{"compound": "Mo3Sb", "space_group": "Pm-3n", "method": "a learned potential, on slabs that it relaxed and DFT didn't", "area-weighted surface energy of the Wulff shape (MLIP-relaxed slabs, no DFT relaxation) [J m-2]": 2.31, "Wulff area fraction of the main facet family from slabs relaxed with a machine-learning potential but not with DFT [%]": 42, "Wulff shape flatness (MLIP-relaxed slabs, no DFT relaxation)": 1, "elongation of the Wulff construction from slabs optimized with a machine learning interatomic potential but not with DFT": 1, "Wulff particle sphericity Ψ (surface slabs relaxed by a machine-learning force field, not DFT)": 0.98}